Na2Cd3Se3S (space group R3m) by PET-OMAD-S (machine-learned potential) → unit-cell volume (hexagonal axes) 724.5 Å³, number of atoms in the cell 27
hexagonal Ce₃PdPt₂Sn₃ (space group P-62m) by r²SCAN → unit cell volume (9 atoms) 209.4 Å³, volume per atom 23.27 Å³
B20 RuGe (space group P213) by r²SCAN → unit cell volume 114.5 Å³, number of atoms in the cell 8
rhombohedral Au₂In₃Sn (space group R3m) by PBEsol → conventional cell volume (hexagonal axes) 425.8 Å³, number of formula units Z 3
orthorhombic Zr₃SiP (space group Cmcm) by HSE06 → cell volume V (20 atoms) 391.9 Å³, volume per atom 19.59 Å³
ScF3 (space group Pm-3m) by r2SCAN+D4 → cell volume (Z = 1) 65.20 Å³, volume per atom 16.30 Å³
CsGd2Ag3Te5 (space group Cmcm) by r2SCAN+rVV10 → unit cell volume 1371 Å³, number of formula units Z 4
monoclinic Mn₂Cr₃O₁₂ (space group P2₁/c) by r2SCAN+U → volume of the unit cell (68 atoms) 944.5 Å³
fluorite-type CoSi₂ by HSE06+D3 → volume of the unit cell 143.5 Å³, number of atoms in the cell 12
monoclinic Si₄C₃Ge (space group Cm) by PET-OMAD-S (machine-learned potential) → unit-cell volume (16 atoms) 199.0 Å³
orthorhombic SrZnOTe (space group Cmcm) by PBEsol → volume of the unit cell 381.9 Å³, number of atoms in the cell 16
LiCu2VSe2S2 (space group P2) by r²SCAN → volume of the unit cell 180.1 Å³, number of atoms in the cell 8, volume per atom 22.52 Å³
tetragonal LiBeSb (space group P4/nmm) by rSCAN → volume of the conventional unit cell 109.0 Å³, number of atoms in the cell 6
monoclinic Sn₄H₈N₂S₂ (space group C2/c) by rVV10 → unit cell volume 1050 Å³, number of atoms in the cell 64, volume per atom 16.41 Å³
rhombohedral Zr₂S₃ (space group R-3m) by r2SCAN+rVV10 → conventional cell volume (hexagonal axes) 310.2 Å³, number of atoms in the cell 15
CeMoO4Cl (space group Pc) by r2SCAN+U → conventional cell volume 443.0 Å³, number of atoms in the cell 28
cubic SiC₇ (space group P-43m) by PET-OMat-S (machine-learned potential) → unit-cell volume (8 atoms) 55.52 Å³, volume per atom 6.941 Å³
orthorhombic (SF₃)(BF₄) (space group Cmc2₁) by HSE06+D3 → cell volume V 569.2 Å³, number of atoms in the cell 36
SnHgZnTe3 (space group Cm) by r²SCAN → unit cell volume (Z = 2) 418.4 Å³, volume per atom 34.87 Å³
thiospinel MgCr₂S₄ by r²SCAN → cell volume (Z = 8) 1055 Å³
cubic LaYHgZn (space group F-43m) by mBEEF → unit cell volume 422.3 Å³, number of formula units Z 4
cinnabar-type HgTe by PBE+D3(BJ) → volume of the unit cell 181.5 Å³, number of formula units Z 3
trigonal CuScS₂ (space group P3m1) by r²SCAN → unit cell volume (4 atoms) 72.40 Å³
monoclinic Cd₃TeO₅ (space group P2₁) by r2SCAN+rVV10 → cell volume V 997.9 Å³, number of formula units Z 8, volume per atom 13.86 Å³
triclinic Ag₄Tl₄S₆TeSe (space group P1) by PBEsol → unit-cell volume 421.0 Å³, number of atoms in the cell 16
tetragonal Ba₇Bi₃N₂ (space group I4/mmm) by PBEsol → unit-cell volume (24 atoms) 834.2 Å³, volume per atom 34.76 Å³
monoclinic CoCu (space group P2/m) by MACE-MPA-0 (machine-learned potential) → conventional cell volume 68.70 Å³, number of formula units Z 3
Ca(OH)2 (space group Pnma) by PBE → unit cell volume (20 atoms) 222.0 Å³, volume per atom 11.10 Å³
orthorhombic Pt₅Al₃ (space group Pbam) by PBEsol → volume of the conventional unit cell 230.2 Å³, number of formula units Z 2
tetragonal BiOCl (space group P4/nmm) by r2SCAN+rVV10 → conventional cell volume (Z = 2) 111.0 Å³
monoclinic TiRu₃O₈ (space group C2/m) by MACE-MPA-0 (machine-learned potential) → unit-cell volume (24 atoms) 262.1 Å³
rhombohedral Ca₃CoRhO₆ (space group R-3c) by r²SCAN → unit cell volume (hexagonal axes, 66 atoms) 776.2 Å³, volume per atom 11.76 Å³